Computed values

Q: What does PBEsol give for KYO2 (P63/mmc)?
A: The volume is 15.7 Å³/atom.

Task: estimate the r2SCAN result for the (100) surface plane of NdOs4B4 (neodymium osmium boride) (No. 86) (top layer half a layer of Nd, then Os).
Answer: displacement of surface neodymium atoms away from the middle of the slab -0.26 Å